DFT results

We ran r²SCAN on Pt7BiSb2 in #139 and found that its absorption of a small sphere in water (400 to 700 nm) is 13 μm²/μm³ and its absorption of a small sphere in water (700 to 1350 nm) is 3.4 μm²/μm³.

When Sr3Pd8Bi in #160 is calculated with r²SCAN, the states at Fermi level with spin-orbit coupling is 0.60 per eV per atom.